We ran RPA on RPBE's orbitals, for r2SCAN's lowest face on C49 HfSi2 and found that its RPA surface energy is 1.58 J m-2.
We ran RPA on RPBE's orbitals, for r2SCAN+rVV10's lowest face on LiN2 in P63/mmc and found that its RPA surface energy is 0.46 J m-2.
When titanium tantalum nitride (Ti3TaN4) in Pm-3m is calculated with RPA on RPBE's orbitals, for r2SCAN+rVV10's lowest face, the RPA surface energy is 1.78 J m-2.
We ran RPA on RPBE's orbitals, for r2SCAN's lowest face on GeO4Ti in Cmmm and found that its RPA surface energy is 0.86 J m-2.